First-principles data

BiAuNa₂ [No. 63], hole transport by r²SCAN with spin–orbit coupling (remark: The undoped crystal's own electrons and holes change the coefficient by 10 μV/K or more up to 10¹⁸ per cm³ at 300 K, up to 10¹⁹ at 600 K and up to 10²⁰ at 900 K, and the second set's often at heavier doping and lower temperature too. Those values hang on the gap, and on giving electrons and holes the same relaxation time. r2SCAN usually makes a gap too narrow. HSE06 gives these bands a gap of 0.39 eV) → absolute Seebeck coefficient S(T = 600 K) at doping level N = 1e+18 cm⁻³ 75 uV/K, absolute Seebeck coefficient S(T = 600 K) at doping level N = 1e+19 cm⁻³ 276 uV/K, absolute Seebeck coefficient S(T = 600 K) at doping level N = 1e+20 cm⁻³ 191 uV/K, absolute Seebeck coefficient S(T = 600 K) at doping level N = 1e+21 cm⁻³ 69 uV/K
VCr2CoAs3 [C2/m] by r²SCAN+rVV10 → calculated bandgap 0.00 eV
Co₂Fe₃ [No. 139] by r2SCAN → mass per unit volume 8.24 g cm⁻³, ΔE vs. competing phases 3 meV atom⁻¹, crystal binding energy relative to isolated atoms 4.88 eV atom⁻¹, density of states at the Fermi level 0.34 per eV per atom
yttrium sesquitelluride [No. 166], F-for-Te substitution, 6c site at fractional coordinates (0, 0, 0.22), growth optimized for forming this defect by r²SCAN+rVV10 with HSE06 band edges (remark: further charges may be stable) → formation energy E_f of the defect with charge +1 for a Fermi level at the top of the valence band 0.45 eV, formation energy E_f of the defect with charge 0 for a Fermi level at the top of the valence band 1.93 eV
Zr5Pb3Ge [P63/mcm] by r2SCAN → average volume per atom 22.2 A^3/atom
Bi₂SnZnCs₄Te₂ [No. 12] by HSE06 → average volume per atom 47.2 A^3/atom
FeCo2Pt8 [C2/m] by r2SCAN → mass per unit volume 18.1 g cm⁻³
BaInBi [P3m1] by r²SCAN+rVV10 → shear modulus G 16 GPa, elastic modulus 41 GPa
Sn₂Ni₂VY [No. 160] by derived from AMSET without the carriers' screening of phonons (r²SCAN's bands fitted to HSE06's, with spin-orbit coupling), and from the phonons' Boltzmann equation (r²SCAN) → dimensionless figure of merit at 600 K, optimized over hole concentration, with the phonon thermal conductivity scaled from 300 K 0.702
Cs2KGaH6 [Fm-3m] by r2SCAN → average electron effective mass 0.37 m₀
Eu2AlTiO6 [P21/c] by r2SCAN → V_zz(Al) -0.11 ×10²¹ V/m², electric field gradient asymmetry η at the aluminum nucleus 0.47, absolute value of eQV_zz/h at the aluminum nucleus 0.373 MHz, highest ν_NQR(Al) 0.108 MHz, V_zz(Ti) -0.35 ×10²¹ V/m², electric field gradient asymmetry η at the titanium nucleus 0.16
InLaBa₃Se₆ [No. 167], 600 K by r²SCAN+rVV10 → lattice thermal conductivity κ_L of an individual 100 nm crystallite along the a axis 0.58 W m⁻¹ K⁻¹, phonon thermal conductivity in the b direction inside one 100 nm grain 0.58 W m⁻¹ K⁻¹, intragranular κ_lat along the c axis (grain size 100 nm) 0.83 W m⁻¹ K⁻¹